formula  symmetry  method  remark  result
La2MnO4  I4/mmm  r²SCAN  not the ground state  volume of the conventional unit cell 207.8 Å³; number of atoms in the cell 14; volume per atom 14.84 Å³
Hf2CoSi2  C2/m  r²SCAN  -  volume of the conventional unit cell 308.6 Å³; number of formula units Z 4; volume per atom 15.43 Å³
ordered Cd2SnSe0.5Te2.5  P3m1  mBEEF  -  volume of the conventional unit cell (12 atoms) 341.0 Å³
Pb2Mn3O8  R-3m  PBE+U  -  volume of the conventional unit cell (hexagonal axes, Z = 3) 549.1 Å³
K2WCl6 (potassium hexachlorotungstate(IV))  Fm-3m  PW91  -  volume of the conventional unit cell 992.6 Å³; number of formula units Z 4
MgScGe2  P4/mmm  PBEsol  -  volume of the conventional unit cell (4 atoms) 72.19 Å³; volume per atom 18.05 Å³
PbSnP2  R3m  PBE+D3(BJ)  -  volume of the conventional unit cell (hexagonal axes, 12 atoms) 366.0 Å³; volume per atom 30.50 Å³
Li4TaO4  I4/m  r²SCAN  -  volume of the conventional unit cell (18 atoms) 190.1 Å³
YbHf2Ta3Ge3  P4/nmm  r²SCAN  -  volume of the conventional unit cell 344.0 Å³; number of atoms in the cell 18
Mg2B3  C2/m  PBEsol  doubtful: the cell's symmetry or starting geometry may have kept it from a lower structure  volume of the conventional unit cell (Z = 2) 132.2 Å³
o-MAX TiMo2AlC2  -  r²SCAN  -  volume of the conventional unit cell 144.9 Å³; number of atoms in the cell 12; volume per atom 12.07 Å³
TiNbAl2  I-4m2  SevenNet-0 (machine-learned potential)  -  volume of the conventional unit cell 133.9 Å³; number of formula units Z 2